MnFeSi5 in P-1, #2; r2SCAN; net magnetic moment: 0.00 μB/formula unit
Hf9Zr5Ge2O32 in P-42m, #111; HSE06; total spin moment: 0.00 μB per formula unit
Mg11Hg4GeTe16 in Pmm2, #25; HSEsol; magnetic moment: 0.00 μB/formula unit
SrPtN in P4/mmm, #123; r2SCAN; magnetic moment: 0.00 μB/formula unit
Ag3Mo3O9(AsO4) in P-1, #2; HSE06; total magnetic moment: 0.00 μB/formula unit
vanadium(IV) oxyfluoride in Imm2, #44; LDA+U (remark: another spin order may be lower); total magnetic moment: 1.0 μB/formula unit
PdHf31O64 in Cmm2, #35; r2SCAN; total spin moment: 0.00 μB per formula unit
AuIn3P2Te2 in P-4m2, #115; r2SCAN+rVV10; magnetic moment: 0.00 μB/formula unit
MgMnSe2 in Cm, #8; PBEsol (remark: not the ground state); magnetic moment per formula unit: 5.0 μB
ZrTaB4 in P6/mmm, #191; r2SCAN; net moment per formula unit: 0.00 μB
Sr2CaWO6 in P21/c, #14; PBE; total magnetic moment: 0.00 μB/formula unit
CdZnGeS4 in I-4, #82; HSE06; total magnetization: 0.00 μB per formula unit
NiCu5Ge2 in P4/mmm, #123; r2SCAN; net moment per formula unit: 0.00 μB
Li3LuO3 in R-3, #148; HSE06; total magnetic moment: 0.00 μB per formula unit
KZr5Te10 in P-1, #2; r2SCAN+rVV10; total magnetization: 0.00 μB per formula unit
Hf2CS MAX phase in P63/mmc, #194; r2SCAN+rVV10; total spin moment: 0.00 μB/formula unit